[r2SCAN] tetragonal Cu2GaLiS4 in I-4: mass per unit volume = 3.71 g/cm³, energy relative to the most stable decomposition products = 90 meV/atom, E_coh = 3.66 eV per atom, N(EF) = 0.73 per eV per atom
[r2SCAN] hexagonal BaMgSn in P6_3/mmc: formation energy = -0.63 eV per atom
[PBEsol] trigonal Ga2GeRh2 in P-3m1: formation energy = -0.51 eV per atom
[r2SCAN] a-Sn0.41Zn0.4In0.19O1.505 (remark: a learned potential made the glass): ε(0) = 14.890
[r2SCAN] Fe5Pd in P4/mmm: maximum local magnetic moment = 3.35 Bohr magnetons, magnetic polarization J = 2.22 T, abs(P(EF)) = 58 %, energy of the lowest non-ferromagnetic order relative to the ferromagnetic state = 18 meV per magnetic atom
[PBEsol] orthorhombic BCr, (111) slab, NSP calculation: vacuum work function = 5.14 eV; vs expt.: BCr (Cmcm): work function = 3.03 eV (298 K)
[isotropic Eliashberg theory in r2SCAN] rhombohedral Ga4LaLi2 in R-3m: r2SCAN-based isotropic Migdal–Eliashberg critical temperature corrected for spin-orbit interaction where applicable = 0.1 K
[r2SCAN+rVV10] monoclinic Cs3NaPt2(CN)8·3H2O in C2/c, (11-1) slab, N termination above C, NH, Cs (out of CsC), C, H, Pt (out of PtN), a half layer of C2O2, N (out of PtN), C (out of CsC), Cs, N and H: surface energy σ = 0.29 J/m²
[HSE06] monoclinic Br8PbTcTl2 in P2/m: theoretical Eg^dir = 1.84 eV
[r2SCAN+rVV10] monoclinic I3Ir in C2/m: electron effective mass parallel to the layers = 2.1 m₀, electron density-of-states effective mass = 5.0 m₀, NC (300 K) = 2.8e+20 cm^-3, ΔE to next CB = 0.03 eV, hole effective mass = 1.5 m₀, in-plane hole effective mass = 1.3 m₀
[r2SCAN] trigonal Li13Sn5 in P-3m1: reflectance at 450 nm = 38 %, reflectance at 550 nm = 32 %, reflectance at 633 nm = 35 %, reflectance at 650 nm = 36 %
[PBEsol] tetragonal F6MoSr in I4/m: theoretical bandgap = 0.00 eV
[r2SCAN] tetragonal CIrY in P4_2/mmc, 193Ir Mössbauer spectrum: Ir isomer shift δ (vs. Ir metal) = 1.30 mm/s
[r2SCAN] Mg2InSn3 in Cmmm: abs. cross section per particle volume (small sphere in water, 400–700 nm) = 7.1 μm²/μm³, abs. cross section per particle volume (small sphere in water, 700–1350 nm) = 1.9 μm²/μm³
[r2SCAN+rVV10] monoclinic O2Te in C2/c, 600 K: frequency at which the normalised accumulated lattice thermal conductivity for 100 nm crystallites reaches 50% = 64 cm⁻¹, frequency at which the normalised accumulated lattice thermal conductivity for 100 nm crystallites reaches 90% = 388 cm⁻¹
[r2SCAN+rVV10] monoclinic C7H13NO2S2 in P2_1: E_above_hull = 150 meV/atom, E_coh = 4.30 eV per atom, mass per unit volume = 1.57 g/cm³